DFT results

- triclinic Li2C6H4O8S2·2H2O (P-1): r²SCAN+rVV10 shifted to the HSE06 gap refractive index at 589 nm in a direction 35° from the a axis 1.55, refractive index n at 20° from [010] (λ = 589 nm) 1.81, 589 nm refractive index for polarization 9° off the c-axis 1.83